Computed values

- La3Y3Li3Mg2Al (space group Imm2, orthorhombic), constrained to the La3Y3Zn3Mg2Al lattice: PBEsol density of states within about 0.4 eV of the Fermi level 1.105 states/eV per atom